r2SCAN+rVV10 predicts that trigonal I3PZn3 in No. 144 has a unit-cell volume (Z = 3) of 615.7 Å³.
r²SCAN predicts that TbNiCuSi6 in Cmcm has a unit cell volume of 568.4 Å³ and a number of atoms in the cell of 36.
r²SCAN gives rhombohedral Mg2SeTe in No. 166 a unit-cell volume (hexagonal axes) of 279.3 Å³ and a number of formula units Z of 3.
r2SCAN+rVV10 predicts that antiperovskite GeOSr3 in No. 62 has a conventional cell volume of 508.8 Å³ and a number of atoms in the cell of 20.
r2SCAN+rVV10 gives triclinic ScSeTe in No. 2 a cell volume V of 154.2 Å³, a number of atoms in the cell of 6 and a volume per atom of 25.70 Å³.
r²SCAN predicts that trigonal Al5B2GaN8 in No. 156 has a cell volume V of 151.3 Å³ and a number of formula units Z of 1.
MACE-MPA-0 (machine-learned potential) gives hexagonal BaGe2SrZn2 in No. 187 a unit cell volume of 161.6 Å³ and a number of formula units Z of 1.
PBEsol gives orthorhombic Ba2Ca2LiZn in No. 38 a volume of the conventional unit cell of 457.5 Å³ and a number of atoms in the cell of 12.
PBEsol predicts that monoclinic Ag2Co2CuNi in No. 12 has a cell volume (Z = 4) of 305.3 Å³.
r²SCAN predicts that orthorhombic Mg2O3Sc in No. 71 has a cell volume V of 120.8 Å³, a number of atoms in the cell of 12 and a volume per atom of 10.07 Å³.
r²SCAN predicts that cubic Fe4N7Zn4 in No. 216 has a unit cell volume (60 atoms) of 734.4 Å³ and a volume per atom of 12.24 Å³.
r²SCAN predicts that hexagonal B4NbU in No. 191 has a conventional cell volume of 61.02 Å³, a number of formula units Z of 1 and a volume per atom of 10.17 Å³.
HSE06 gives Rb2CdSnCl6 in R-3 a volume of the unit cell (hexagonal axes) of 928.0 Å³ and a number of formula units Z of 3.
r²SCAN gives Heusler FeGaNi2 a cell volume (Z = 4) of 185.8 Å³ and a volume per atom of 11.61 Å³.
CHGNet 0.3.0 (machine-learned potential) gives CsCl-type MgY a unit cell volume (2 atoms) of 55.00 Å³ and a volume per atom of 27.50 Å³.
PBEsol predicts that 8H-CSi has a unit cell volume (Z = 8) of 165.6 Å³.